DFT (LDA) run on MgCd4Te2S3 (Cm) (remark: doubtful: it includes the strain energy of another functional's geometry) finished: energy of mixing from MgCd4Te5 and MgCd4S5 in the Imm2 structure = 33.98 meV/atom